DFT results

CrVO4-type AlPO4 was studied in r2SCAN+D4, where its unit cell volume equals 228.2 Å³, its number of formula units Z equals 4 and its volume per atom equals 9.509 Å³.

Within r²SCAN, Hf4Ga2GeC in P-3m1, No. 164 is found to have a unit cell volume of 141.4 Å³ and a number of formula units Z of 1.

Within GGA-PBEsol, HfVCN in P-6m2, No. 187 is found to have a volume of the conventional unit cell (Z = 2) of 81.09 Å³.

HfZr3CN3 in P3m1, No. 156 was studied in GGA-PBEsol, where its conventional cell volume equals 95.45 Å³ and its number of atoms in the cell equals 8.

B2NP in Pmn21 was studied in PBEsol+D3(BJ), where its cell volume V equals 67.93 Å³ and its number of formula units Z equals 2.

NbWCAs in Pmma, No. 51 was studied in PET-MAD-S 1.6 (machine-learned potential), where its volume of the conventional unit cell (8 atoms) equals 113.4 Å³.

Within r²SCAN, Heusler ScNi2Sn in Fm-3m, No. 225 is found to have a conventional cell volume of 239.5 Å³, a number of atoms in the cell of 16 and a volume per atom of 14.97 Å³.

Li2CO3 in C2/m, No. 12 was studied in PBE+D4, where its volume of the unit cell equals 217.4 Å³ and its number of formula units Z equals 4.

TiNbMoC2 in R3m, No. 160 was studied in r²SCAN, where its cell volume (hexagonal axes) equals 182.4 Å³ and its number of formula units Z equals 3.

MnBr2 in C2/m, No. 12 was studied in LDA, where its cell volume equals 146.7 Å³ and its number of atoms in the cell equals 6.

Ca2NiAu3Ga4 in P-4m2, No. 115 was studied in r²SCAN, where its unit cell volume (10 atoms) equals 192.5 Å³ and its volume per atom equals 19.25 Å³.

Within GGA-PBEsol, Na2CuClBr2 in P3m1 is found to have a unit-cell volume of 131.4 Å³ and a number of atoms in the cell of 6.

Ta4AsBr in P4mm, No. 99 was studied in GGA-PBE, where its cell volume (6 atoms) equals 125.1 Å³.

Within LDA, K2LiScCl6 in Fm-3m, No. 225 is found to have a unit cell volume (Z = 4) of 913.4 Å³.

Within PBE+D3(BJ), TiSnS4 in P3m1, No. 156 is found to have a unit cell volume of 123.8 Å³, a number of formula units Z of 1 and a volume per atom of 20.64 Å³.

Within HSE, Na2ZnGeO4 in I-4, No. 82 is found to have a unit cell volume (Z = 2) of 211.8 Å³.

Nb2SB MAX phase was studied in PET-OMat-S (machine-learned potential), where its conventional cell volume (8 atoms) equals 114.8 Å³.

Within LDA, MgCu2O4 in Fd-3m (remark: doubtful) is found to have a conventional cell volume of 568.8 Å³ and a number of atoms in the cell of 56.

ZrTi3PdAu in I4/mmm, No. 139 was studied in PET-OMat-S (machine-learned potential) (remark: doubtful: it relaxed to a cell whose proportions differ from the given one's by over 8%), where its cell volume equals 427.6 Å³ and its number of formula units Z equals 4.

Within PBEsol, at 300 K with vibrations, on the crystal relaxed again in that, clinopyroxene CaMgSi2O6 is found to have a unit cell volume of 446.0 Å³, a number of atoms in the cell of 40 and a volume per atom of 11.15 Å³.

La2Th in P-3m1, No. 164 was studied in r²SCAN, where its conventional cell volume (Z = 1) equals 105.8 Å³.

Within PBEsol+D3(BJ), Ga3P2As in P3m1, No. 156 is found to have a cell volume of 125.1 Å³ and a number of formula units Z of 1.

Within r²SCAN, VO2(M) is found to have a volume of the conventional unit cell of 116.8 Å³, a number of atoms in the cell of 12 and a volume per atom of 9.730 Å³.

Zr4B3C in Pm-3m, No. 221 was studied in PET-OMAD-S (machine-learned potential), where its unit cell volume (8 atoms) equals 111.0 Å³.

Ba2SnTiO6 in P4mm, No. 99 was studied in r²SCAN, where its cell volume equals 136.7 Å³ and its number of atoms in the cell equals 10.

Li2HgSnTe4 in I-42m, No. 121 was studied in r2SCAN+rVV10, where its unit-cell volume (16 atoms) equals 517.6 Å³.

Within r²SCAN, MoGeAs in C2/m is found to have a conventional cell volume of 202.3 Å³ and a number of atoms in the cell of 12.

Within r2SCANh, SrCa3La2Sb2O12 in P1 is found to have a unit-cell volume of 275.8 Å³ and a number of formula units Z of 1.

Within MACE-MPA-0 (machine-learned potential), In2TeO in Ama2 (remark: doubtful: it relaxed to a cell whose proportions differ from the given one's by over 8%) is found to have a volume of the conventional unit cell (32 atoms) of 901.2 Å³.

Pb2SnGe in P-4m2 was studied in LDA, where its conventional cell volume equals 128.6 Å³ and its number of formula units Z equals 1.

SnGe2Se3 in C2/m, No. 12 was studied in GGA-PBE, where its unit-cell volume equals 586.6 Å³ and its number of atoms in the cell equals 24.

Within r²SCAN, NbRuPtPd in Pmmm, No. 47 is found to have a unit cell volume of 60.17 Å³ and a number of atoms in the cell of 4.